First-principles data

| Compound | Symmetry | Method | Result |
|---|---|---|---|
| BaZrO₃ | I4/mcm | DFT (r2SCAN) | unit cell volume 297.3 Å³; number of formula units Z 4 |
| ZrGeTe₄ | Cmc2₁ | BEEF-vdW | cell volume 772.3 Å³; number of atoms in the cell 24 |
| ordered In₀.₅Ga₀.₅N | P3m1 | DFT-PBEsol | volume of the conventional unit cell 107.2 Å³; number of atoms in the cell 8 |
| Mn₂OF₃ | Cmcm | r2SCAN+U | unit-cell volume (Z = 4) 286.3 Å³ |